Calculated properties

We ran Boltzmann equation in r2SCAN, with Si's mass set to 72.6 on Cu2ZnSiSe3S in Cm (temperature: 300, mass of: Si, mass: 72.6) and found that its wave-like tunneling fraction of the lattice thermal conductivity at 300 K from the Boltzmann transport equation in r2SCAN with the mass of one element altered is 2.21 %, its r2SCAN BTE 4ph share of heat-carrying phonon scattering at T = 300 K with mass substitution on one element is 12.0 %, its phonon mean free path at 50% cumulative lattice thermal conductivity at 300 K (BTE, r2SCAN, one element's mass changed) is 168.1 nm, its κL along a at 300 K (BTE, r2SCAN, one element's mass modified) is 5.78 W/(m K), its κL along b at 300 K (r2SCAN, phonon BTE, modified mass for one element) is 5.58 W/(m K) and its lattice thermal conductivity along the c axis at 300 K (BTE, r2SCAN, one element's mass modified) is 5.67 W/(m K).